We ran r2SCAN+rVV10 on Ca$_6$As$_2$N [P2$_1$/c, #14] and found that its calculated energy gap E$_g$ in the insulating spin channel is 0.57 eV.
When Rb$_3$Pu$_2$Br$_8$ [C2/m, #12] is calculated with r2SCAN+U, the calculated energy gap E$_g$ in the insulating spin channel is 4.77 eV.